monoclinic NaCa2Al2(PO4)2(OH)F4·2H2O in #11 | r2SCAN | mean Bader basin volume (F): 13.4 Å³
Sb2SeS2 in Pnma, holes | r²SCAN+SOC (remark: The undoped crystal's own electrons and holes change the coefficient by 10 μV/K or more up to 10¹⁸ per cm³ at 600 K and up to 10¹⁹ at 900 K, and the second set's often at heavier doping and lower temperature too. Those values, of which some even have their sign reversed, hang on the gap, and on giving electrons and holes the same relaxation time. r2SCAN usually makes a gap too narrow. HSE06 gives these bands a gap of 0.73 eV) | Seebeck coefficient at 300 K (doping 1e+18 per cm³): 374 μV/K | Seebeck coefficient at 300 K (doping 1e+19 per cm³): 196 μV/K | Seebeck coefficient at 300 K (doping 1e+20 per cm³): 73 μV/K | Seebeck coefficient at 300 K (doping 1e+21 per cm³): 47 μV/K
rhombohedral Sc-Co-Ir-Cu compound Sc4Co2IrCu in #166 | r2SCAN | bulk modulus: 109 GPa
Sr3Ga4Al2 in P-6m2 | r2SCAN | states at the Fermi level: 0.42 per eV per atom
BeZn5S6 in P3m1 | r2SCAN | lowest optical phonon at the zone centre (negative if imaginary): 45.53 cm⁻¹
rhombohedral Ni2GaGeO6 in #146, Al-for-Ga substitution (AlGa), 1-in-4 replacement | r2SCAN | lattice constant a: 4.923 Å | lattice constant c: 13.30 Å | mean distance from the doped site to its 6 nearest neighbours: 1.945 Å | change in volume per atom: -0.771 %
tetragonal DyCr2Ge2 (dysprosium chromium germanide) in #139 | r2SCAN | electrons per atom (filled shells, Ge 4p): 3.1 | band centre from the Fermi level (filled shells, Ge 4p): -3.12 eV
monoclinic Ni-Rh-Ir compound Ni3Rh2Ir2 in #12 | r2SCAN | elastic constant (C44): 179 GPa | elastic constant (C55): 117 GPa | elastic constant (C66): 164 GPa | elastic constant (C15): -22.7 GPa | elastic constant (C25): -10.6 GPa | elastic constant (C35): 39.9 GPa
orthorhombic ScMnB4 (scandium manganese boride) in #55 | r2SCAN | field gradient Vzz (Sc): -1.16 ×10²¹ V/m² | field gradient's asymmetry (Sc): 0.04 | quadrupole coupling size (Sc): 6.16 MHz | highest NQR line (Sc): 1.32 MHz | field gradient Vzz (Mn): 5.27 ×10²¹ V/m² | field gradient's asymmetry (Mn): 0.53
YInN2 in I-42d | PBEsol | volume: 16.7 Å³/atom
ZrBi4 in I-42m | r²SCAN+rVV10 | states at Fermi level with spin-orbit coupling: 0.61 per eV per atom
SrAl2As2O7 in R32 | r2SCAN | volume: 15.4 Å³/atom
Pd9Ni2Te in P4/mmm | PBEsol | density of states within about 0.4 eV of the Fermi level: 1.339 states/eV per atom | spin polarisation near the Fermi level: -29.09 % | largest spin moment on one atom: 0.704 μB
monoclinic CsPb2BiBr8 (cesium lead bismuth bromide) in #10 | r²SCAN+rVV10 | calculated least direct gap: 2.73 eV | calculated band gap with spin-orbit coupling: 1.76 eV
orthorhombic TaSe5 (tantalum selenide) in #63 | r²SCAN+rVV10 | layer spacing in the crystal: 6.74 Å | shortest contact between layers: 3.82 Å
rhombohedral Mn3N2 (manganese nitride) in #167, (0001) facet, 9.1 Å thick film | MS-B86bl | density of states within about 0.2 eV of the Fermi level: 0.776 states/eV per atom | spin polarisation near the Fermi level: 8.82 % | largest spin moment on one atom: 3.077 μB
cubic Rb2ReBr6 (rubidium rhenium bromide) in #225, (1 1 1) facet, 12.1 Å thick film | HISS (remark: not the ground state) | net magnetic moment: 0.33 μB/atom
orthorhombic Cu(OH)Br in #61 | r²SCAN+rVV10 | density: 4.54 g/cm³ | energy above competing phases: 8 meV/atom | cohesive energy: 3.45 eV/atom
triclinic YbPSe4 in #2 | r²SCAN+rVV10 | net magnetic moment: 0.00 μB/atom
cubic SrS (100)/cubic NbRuSb (100) heterointerface | r²SCAN+rVV10 with HSE06 band edges | valence offset (film less substrate): -2.57 eV | conduction offset (film less substrate): -0.145 eV
monoclinic Tl3Pr2AcS6 (thallium praseodymium actinium sulfide) in #12 | r²SCAN+rVV10 | electrons per atom (filled shells, Tl 6s): 1.9 | band centre from the valence band top (filled shells, Tl 6s): -4.32 eV | electrons per atom (filled shells, Tl 6p): 0.9 | electrons per atom (filled shells, Pr 5d): 1.8 | electrons per atom (filled shells, Ac 6d): 1.8 | electrons per atom (filled shells, Ac 5f): 0.5
tetragonal Tl2TiI2Br4 in #139 | r²SCAN+rVV10 | band centre from the valence band top (filled shells, I 5p): -1.58 eV | electrons per atom (filled shells, Br 4p): 5.3 | band centre from the valence band top (filled shells, Br 4p): -2.16 eV
monoclinic Cd5ZnO6 (cadmium zinc oxide) in #12, (1 3 1) facet, Cd5ZnO6-terminated, with Cd5ZnO6 beneath | r2SCAN | surface energy: 0.73 J/m2
monoclinic Li4FeSbO6 in #5 | r²SCAN+U | largest longitudinal piezoelectric strain coefficient: 1.2 pC/N | largest longitudinal piezoelectric stress coefficient: 0.13 C/m² | largest transverse coefficient e31,f of a clamped film: 0.15 C/m² | hydrostatic piezoelectric coefficient: 0.2 pC/N | least principal strain coefficient in a field along the polar axis: -0.6 pC/N | largest piezoelectric shear coefficient: 4.1 pC/N